| crystal | space group | functional | remark | result |
|---|---|---|---|---|
| MnCoO₂ | Pmn2₁, #31 | r²SCAN+U | - | cell volume (Z = 2) 105.6 Å³ |
| FeCuO₂ | C2/m, #12 | MACE-MPA-0 (machine-learned potential) | doubtful | unit cell volume (Z = 2) 94.39 Å³ |
| SnSi₃ | R-3m, #166 | HSE12s | - | unit cell volume (hexagonal axes) 561.5 Å³; number of formula units Z 6; volume per atom 23.40 Å³ |
| Co₃Li₃TeO₈ | C2/m, #12 | PBE+U | - | unit cell volume 315.9 Å³; number of atoms in the cell 30 |
| NiFeIr₂ | I-4m2, #119 | PBEsol | - | unit-cell volume (Z = 2) 99.48 Å³ |
| Nb3Co | Fm-3m | HISS | - | unit cell volume 251.1 Å³; number of formula units Z 4 |
| Hf₄Sc₃N₈ | R-3m, #166 | r2SCAN | - | volume of the conventional unit cell (hexagonal axes) 547.6 Å³; number of atoms in the cell 45; volume per atom 12.17 Å³ |
| Al₂Ag₂NiRhTi₂ | P-4m2, #115 | PET-OMat-S (machine-learned potential) | - | cell volume (8 atoms) 121.2 Å³; volume per atom 15.15 Å³ |
| Zn₅Ag | P-62m, #189 | r²SCAN+rVV10 | - | conventional cell volume 85.68 Å³; number of atoms in the cell 6 |
| TaNb3Mn2In2 | I4/mmm | r2SCAN | - | unit cell volume (32 atoms) 543.5 Å³ |
| KVO2(TeO3) | Pna21 | r2SCAN | - | unit cell volume (Z = 4) 489.6 Å³; volume per atom 15.30 Å³ |
| γ-Si₃N₄ | Fd-3m, #227 | PET-OMAD-S (machine-learned potential) | - | unit cell volume 465.0 Å³; number of atoms in the cell 56 |